Calculated properties

crystal	space group	method	result
trigonal InPbGaF$_{6}$	P312	PET-MAD-S 1.6 (machine-learned potential)	volume of the conventional unit cell (Z = 1) 166.1 Å³
Ga2PAs	Pmc21	DFT (PBE)	volume of the conventional unit cell (8 atoms) 177.8 Å³
hexagonal CaNi$_{3}$Al$_{2}$	P6/mmm	r2SCAN meta-GGA	volume of the conventional unit cell (Z = 3) 268.4 Å³
cubic Li$_{2}$AgCd	F$\bar{4}$3m	DFT (PBEsol)	volume of the conventional unit cell 270.0 Å³; number of atoms in the cell 16
orthorhombic AgAuIn$_{2}$Te$_{4}$	Pbam	r2SCAN+rVV10	volume of the conventional unit cell (16 atoms) 500.5 Å³; volume per atom 31.28 Å³
tetragonal AuAg$_{2}$In	I4/mmm	MACE-MPA-0 (machine-learned potential)	volume of the conventional unit cell 151.7 Å³; number of atoms in the cell 8
rhombohedral RbErS$_{2}$	R$\bar{3}$m	DFT (PBEsol)	volume of the conventional unit cell (hexagonal axes, 12 atoms) 313.4 Å³
C15H16N2O4S	P-1	r2SCAN+rVV10	volume of the conventional unit cell 725.8 Å³; number of formula units Z 2
orthorhombic RbKMgSnTe$_{4}$	I222	MACE-MPA-0 (machine-learned potential)	volume of the conventional unit cell (16 atoms) 606.0 Å³
RhRu3Te8	R-3	r2SCAN meta-GGA	volume of the conventional unit cell (hexagonal axes) 804.6 Å³; number of formula units Z 3; volume per atom 22.35 Å³
K4PdPtH4	Cmmm	r2SCAN+SOC	volume of the conventional unit cell (20 atoms) 409.9 Å³
monoclinic CsCuPTeSe$_{2}$	P2$_{1}$/c	r2SCAN meta-GGA	volume of the conventional unit cell (Z = 4) 759.1 Å³; volume per atom 31.63 Å³
orthorhombic LiInS$_{2}$	Pmmm	PET-OMAD-S (machine-learned potential)	volume of the conventional unit cell (4 atoms) 95.02 Å³
monoclinic La$_{5}$V$_{2}$O$_{12}$	C2	r2SCAN+U	volume of the conventional unit cell (Z = 2) 572.7 Å³
trigonal Sn$_{2}$SSe$_{3}$	P3m1	DFT-LDA	volume of the conventional unit cell (6 atoms) 144.4 Å³; volume per atom 24.07 Å³
monoclinic ScHfTi$_{2}$O$_{4}$	P2/m	SevenNet-l3i5 (machine-learned potential)	volume of the conventional unit cell 86.16 Å³; number of atoms in the cell 8
MgCaNi2P2	P-3m1	HSEsol	volume of the conventional unit cell (6 atoms) 88.72 Å³; volume per atom 14.79 Å³
rhombohedral SmOCl	R$\bar{3}$m	r2SCAN+rVV10	volume of the conventional unit cell (hexagonal axes) 367.9 Å³; number of formula units Z 6
ScRhB	P-62m	DFT (PBE)	volume of the conventional unit cell (Z = 6) 234.2 Å³
wurtzite BAs	P63mc	GFN1-xTB (tight binding)	volume of the conventional unit cell 52.25 Å³; number of formula units Z 2
orthorhombic SnSi$_{5}$	Imm2	optB86b-vdW	volume of the conventional unit cell 269.2 Å³; number of formula units Z 2
BaScF	I4/mmm	r2SCAN meta-GGA	volume of the conventional unit cell (Z = 20) 1826 Å³
β-MoGe$_{2}$	I4/mmm	WC	volume of the conventional unit cell (6 atoms) 90.79 Å³
monoclinic TiIrO$_{4}$	P2$_{1}$/c	DFT (PBE)	volume of the conventional unit cell 118.6 Å³; number of formula units Z 2
triclinic BaCdAs$_{2}$O$_{7}$	P$\bar{1}$	DFT (PBEsol)	volume of the conventional unit cell 321.1 Å³; number of atoms in the cell 22
LaGaSbBi	C2221	PET-OMat-S (machine-learned potential)	volume of the conventional unit cell (Z = 4) 470.0 Å³
orthorhombic HfZr$_{3}$O$_{8}$	C222	r2SCAN meta-GGA	volume of the conventional unit cell 342.5 Å³; number of formula units Z 2
tetragonal SrCdOsO$_{4}$	I4mm	DFT (PBEsol)	volume of the conventional unit cell 184.2 Å³; number of atoms in the cell 14
MgZn3S4	C2	DFT (PBEsol)	volume of the conventional unit cell 556.5 Å³; number of formula units Z 4
Ag2MgSnS4	Ama2	SevenNet-l3i5 (machine-learned potential)	volume of the conventional unit cell 788.2 Å³; number of formula units Z 4; volume per atom 24.63 Å³
rhombohedral KMg$_{2}$BO$_{3}$Cl$_{2}$	R32	r2SCAN meta-GGA	volume of the conventional unit cell (hexagonal axes, 27 atoms) 576.1 Å³
tetragonal Li$_{2}$MnSiS$_{4}$	I$\bar{4}$	r2SCAN meta-GGA	volume of the conventional unit cell (16 atoms) 320.5 Å³